DFT results

Formula	Symmetry	Theory	Result
NiWMoAl	F-43m	DFT (LDA)	conventional cell volume 220.4 Å³; number of formula units Z 4
ε-tricobalt nitride	-	DFT-r2SCAN	conventional cell volume 76.13 Å³; number of atoms in the cell 8